First-principles data

Crystal	Symmetry	Method	Result
Cu3ZnO4	P-43m	r2SCAN meta-GGA	volume of the unit cell 90.62 Å³; number of atoms in the cell 8
NbTaWMo	Cmm2	r2SCAN+SOC	volume of the unit cell (8 atoms) 133.7 Å³
β-GaAlO3	C2/m	DFT (PBE)	volume of the unit cell (Z = 4) 204.5 Å³
Ru2CuSn	Pm	r2SCAN meta-GGA	volume of the unit cell 1173 Å³; number of atoms in the cell 80
ZnAl₂SeTe₃	P1	r2SCAN meta-GGA	volume of the unit cell (Z = 1) 205.4 Å³
LiBeAs	P4/nmm	PET-OMAD-S (machine-learned potential)	volume of the unit cell 84.62 Å³; number of atoms in the cell 6; volume per atom 14.10 Å³
Sr₃Ge₂O₄Se₃	R3m	r2SCAN+rVV10	volume of the unit cell (hexagonal axes) 757.8 Å³; number of formula units Z 3
RbCrVS₃	P2₁/m	r2SCAN meta-GGA	volume of the unit cell 261.0 Å³; number of atoms in the cell 12
CdZn₄Te₅	R3m	PET-OMAD-S (machine-learned potential)	volume of the unit cell (hexagonal axes) 876.0 Å³; number of formula units Z 3
Mg₁₁Cd₆SnSe₆S₁₂	P1	HSEsol	volume of the unit cell 881.3 Å³; number of atoms in the cell 36
SrSi₂	Pnma	PET-OMAD-S (machine-learned potential)	volume of the unit cell (24 atoms) 587.1 Å³
Mo₄InC₂As	P6̄m2	r2SCAN-L	volume of the unit cell 114.0 Å³; number of atoms in the cell 8